Calculated properties

LaCo4B4 (lanthanum cobalt boride) (P42/n, tetragonal) by r²SCAN, quasi-harmonic to first order, at constant pressure, with the electrons' part, if any → heat capacity at constant pressure at 300 K (r2SCAN) 177.3 J/(mol K)
Tl2YCuTe3 (R3m), element: Cu by PET-OMAD, harmonic (on a structure that the potential relaxed and DFT didn't) → upper-to-lower edge frequency ratio of the lowest phonon band gap (machine-learning potential, 1 if no gap) 1, zero-point vibrational energy (ZPVE) from a machine-learning interatomic potential 16.2 meV per atom, vibrational contribution to the entropy at T = 298 K (ML potential) 359.8 J/(mol K), harmonic phonon heat capacity at 298 K calculated with a machine-learned potential 171.5 J/(mol K), average vibrational frequency of Cu from a machine-learning potential 117 1/cm, MLIP-predicted per-axis RMS thermal displacement of Cu atoms at 298 K 0.171 Å
cubic perovskite cesium calcium fluoride (CsCaF3) by a learned potential, harmonic, at constant volume, on a structure that the potential relaxed and DFT didn't → harmonic phonon heat capacity at 298 K calculated with a machine-learned potential 113.5 J/(mol K)
lithium zirconium nitride (Li2ZrN2) (P-3m1, trigonal) by r²SCAN, harmonic → band-edge frequency ratio f_upper/f_lower of the first phononic bandgap calculated with r2SCAN (1 if no gap exists) 1, vibrational zero-point energy at the r²SCAN level 77.4 meV per atom, lattice vibrational entropy (r2SCAN, T = 298 K) 71.0 J/(mol K)
matlockite-type BaFBr by PET-OMAD-S (machine-learned potential) → softest optical mode frequency at q = 0 (negative if unstable) 70.80 1/cm, mean coefficient of linear thermal expansion at T = 300 K 25.08 ×10⁻⁶ K⁻¹, macroscopic Grüneisen parameter at 300 K 1.849, constant-pressure heat capacity (Cp) at 300 K 74.85 J/(mol K), third-law entropy at 298.15 K 121.35 J/(mol K)
CsPaSe3 (cesium protactinium selenide) (Pm-3m, cubic), element: Cs by PBEsol, harmonic, at constant volume → constant-volume heat capacity at 298 K (PBEsol, harmonic approximation) 121.5 J/(mol K)
YRu2Ge2 (yttrium ruthenium germanide) (I4/mmm, tetragonal) by PET-OMAD-S (machine-learned potential) → softest optical mode frequency at q = 0 (negative if unstable) 108.0 1/cm, mean coefficient of linear thermal expansion at T = 300 K 8.731 ×10⁻⁶ K⁻¹, macroscopic Grüneisen parameter at 300 K 1.592, constant-pressure heat capacity (Cp) at 300 K 117.75 J/(mol K), third-law entropy at 298.15 K 162.55 J/(mol K)
CaPrPdZn3 (R3m) by a learned potential, quasi-harmonic to first order, at constant pressure, on a structure that the potential relaxed and DFT didn't → MLIP-predicted specific heat at constant pressure at 300 K 150.0 J/(mol K)